DFT results

Formula & Symmetry & Case & Method & Average volume per atom [Å^3/atom] \\
\hline
trigonal intermetallic Pd₂In₃ & P3̄m1 & uniaxial strain ε = +2% along [112̄0] & DFT-LDA & 19 \\
monoclinic intermetallic CsRb₃Hg₂Pb₂ & Pm & - & DFT (r2SCAN) & 44 \\
trigonal Hg₃SSeTe & P3m1 & - & Stillinger-Weber (force field) & 29 \\
hexagonal intermetallic Cu₆AlSn & P6̄m2 & - & DFT (PBEsol) & 13 \\
tetragonal intermetallic Ag₈Cd & I4/mmm & - & DFT (PBEsol) & 17 \\
wolframite-type ScTaO4 & P2/c & - & DFT (r2SCAN) & 12 \\
trigonal Bi₄Sb₂S₃ & P3̄m1 & - & PET-OMAD-S+D3(BJ) (machine-learned potential) & 26 \\
orthorhombic barium iron arsenide (Ba₂FeAs₂) & Ibam & - & r²SCAN+rVV10 & 30 \\
monoclinic InBS₃ & P2₁/c & - & r²SCAN+rVV10 & 21 \\
K4Tb3ErS8 & R-3m & - & r²SCAN+rVV10 & 25 \\
hexagonal intermetallic Mn₃IrCu₂Al₃ & P6̄2m & external pressure of 12 GPa & DFT (PBEsol) & 12 \\
orthorhombic cobalt aluminum lead silicide (Co₂Al₂PbSi) & Imma & - & hybrid DFT (HSE06) & 15 \\